Computed values

Ba2IrZn in R3m, No. 160 was studied in r2SCAN+rVV10, where its layer strain when freed equals 0.5 %, its layer spacing in the crystal equals 8.49 Å and its shortest contact between layers equals 5.04 Å.